Simulation summary

[hybrid DFT (HSE06)] TlBaVO4 (space group Pnma), (001) slab, outermost layer Ba, subsurface 2 O, from the bulk band edges: surface electron affinity = 0.51 eV
[hybrid DFT (HSE06)] BeZnS2 (space group Pmn21), (110) surface, 9.7 Å film: surface electron affinity = 3.18 eV
[DFT (r2SCAN)] Cu3VTeS3 (space group R3m), (10-11) surface, ending in half a plane of Cu over Te, from the bulk band edges: surface electron affinity = 3.36 eV
[hybrid DFT (HSE06)] lanthanum scandate (space group P-6m2), (11-20) slab, 17.8 Å thick film: surface electron affinity = 3.83 eV
[hybrid DFT (HSE06)] silver(II) hexafluoroantimonate (space group P-1), (101) slab, outermost layer 2 F, subsurface F, from the bulk band edges: surface electron affinity = 8.17 eV
[DFT (r2SCAN)] strontium stannate (space group Imma), (011) slab, outermost layer a half-occupied layer of O, subsurface Sn, from the bulk band edges: surface electron affinity = 5.00 eV
[HSE12] K2TiBr4I2 (space group C2/m), (001) slab, 12.5 Å thick film: surface electron affinity = 4.09 eV
[DFT (r2SCAN)] BiRhO3 (space group Pnma), (010) slab, outermost layer a half-occupied layer of BiO, subsurface O, from the bulk band edges: surface electron affinity = 3.81 eV
[hybrid DFT (HSE06)] BaPdF5 (space group C2/c), (100) slab, outermost layer F, subsurface F and BaPdF, from the bulk band edges: surface electron affinity = 6.11 eV
[MS0] NaLi2LaP2 (space group P-3m1), (11-20) slab, 10.7 Å thick film: surface electron affinity = 2.48 eV
[hybrid DFT (HSE06)] LiSbS2 (space group R-3), (4-1-32) slab, outermost layer a half-occupied layer of Li6Sb6S10, subsurface S, from the bulk band edges: surface electron affinity = 4.28 eV
[r²SCAN+rVV10] Ba4GeSiS8 (space group Pmc21), (110) slab, outermost layer 2 Ba, subsurface S, from the bulk band edges: surface electron affinity = 2.01 eV
[hybrid DFT (HSE06)] beta-tungsten trioxide (space group Pbcn), (101) slab, outermost layer 0.5 W (out of WO), subsurface W0.5O (out of WO), 2 O, 2 O, WO, WO and 2 O, from the bulk band edges: surface electron affinity = 6.42 eV [measured: WO3 (P21/c): surface electron affinity = 6.4 eV]
[hybrid DFT (HSE06)] Mg3In2Se6 (space group R3), (11-20) slab, outermost layer Se (out of MgSe), subsurface Mg2Se (out of Mg2Se2) and In2Se3, from the bulk band edges: surface electron affinity = 4.31 eV
[hybrid DFT (HSE06)] Ca7CuPt2O12 (space group C2), (001) slab, outermost layer Ca, subsurface O, from the bulk band edges: surface electron affinity = 1.77 eV
[hybrid DFT (HSE06)] CaMnSn (space group P4/nmm), (100) surface, ending in CaMnSn over CaMnSn, from the bulk band edges: surface electron affinity = 3.28 eV
[hybrid DFT (HSE06)] Ag2AlBS4 (space group I-4), (110) slab, outermost layer S, subsurface AgB, from the bulk band edges: surface electron affinity = 3.31 eV
[hybrid DFT (HSE06)] Zn2Fe2OTe3 (space group P-4m2), (001) slab, outermost layer a half-occupied layer of Te, subsurface Fe, Te and Fe, from the bulk band edges: surface electron affinity = 4.97 eV
[WC] TlCO2H (space group Pnna), (001) slab, 11.7 Å thick film: surface electron affinity = 3.06 eV
[DFT-PBEsol] Li2TiN2 (space group P-3m1), (11-20) slab, 6.1 Å thick film: surface electron affinity = 2.08 eV
[r²SCAN+rVV10] zinc-blende CdSe (space group F-43m), (110) surface, ending in CdSe over CdSe, from the bulk band edges: surface electron affinity = 4.95 eV [measured: CdSe (wurtzite, P63mc): surface electron affinity = 4.95 eV (300 K)]
[vdW-DF-cx] LiLa2SbO6 (space group P21/c), (010) slab, 5.7 Å thick film: surface electron affinity = 2.71 eV
[DFT (r2SCAN)] Ga4AsP3 (space group P-43m), (100) surface, ending in half a plane of Ga over AsP, from the bulk band edges: surface electron affinity = 3.37 eV
[r²SCAN+rVV10] C11H18CdO10 (space group P-1), (101) slab, outermost layer H (out of CdC11H5O5), subsurface a half-occupied layer of H, O, 2 H, 2 H, a half-occupied layer of H, 2 O, CdC11H4O5 (out of CdC11H5O5) and 3 H, from the bulk band edges: surface electron affinity = 1.37 eV